When rhombohedral Cr₂GaO₆Sc in R3 is calculated with r2SCAN+U, the E above hull is 38 meV per atom and the density is 5.14 g/cm³.